With r²SCAN+U, we obtain for BiVO(PO$_{4}$) [P$\bar{1}$] (T = 300 K) a phonon frequency at 50% of cumulative κ$_{lat}$ (grain size 100 nm) of 56 cm^-1 and a phonon frequency at 90% of cumulative κ$_{lat}$ (grain size 100 nm) of 214 cm^-1.
With r²SCAN+U shifted to the HSE06 gap, we obtain for FeSb$_{3}$(PO$_{4}$)$_{6}$ [R3] a long-wavelength limit of the optical refractive index n$_{∞}$ of 1.66, a clamped-ion dielectric permittivity ε(∞) of 2.75, a n(589 nm) of 1.68, an optical anisotropy Δn in the long-wavelength limit of 0.011, a Δn at 589 nm of 0.013 and a ν$_{d}$ of 46.
Calculations on rock-salt BaS [Fm$\bar{3}$m] with r²SCAN+rVV10 yield a one-dimensional r.m.s. amplitude of vibration of barium atoms at 298 K of 0.099 Å and a one-dimensional r.m.s. amplitude of vibration of sulfur atoms at 298 K of 0.105 Å.
With r²SCAN, we obtain for LaRh$_{6}$Si$_{3}$Sb [P$\bar{6}$m2] a real part of the dielectric function at 633 nm of 3.1 and an imaginary part of the relative permittivity at 633 nm of 21.
With r²SCAN+U, we obtain for Mn$_{2}$NbV$_{3}$(PO$_{4}$)$_{6}$ [P1] an effective hole mass 3° away from the [011] direction of 19 m_e.
With r²SCAN and r²SCAN+rVV10, we obtain for demicheleite-(Cl) (BiSCl) [Pnma] a clamped-ion dielectric permittivity ε(∞) of 6.70, an ionic part of the relative permittivity of 29.0, an index of refraction of 2.59, a birefringence δ of 0.454, a sub-bandgap reflectance of 0.196 and a high-frequency polarizability α$_{∞}$ of 12.1 Å³ per formula unit.
With r²SCAN, we obtain for Ca$_{2}$Au$_{7}$Zn [P$\bar{4}$m2] a 450 nm reflectance of 44 %, a 550 nm reflectance of 58 %, a 633 nm reflectance of 63 % and a 650 nm reflectance of 64 %.
With r²SCAN+D3(BJ)-ATM, we obtain for Ba2LuO3F [P4/nmm] (remark: doubtful: it includes the strain energy of another functional's geometry) a heat of formation of -3.54 eV per atom.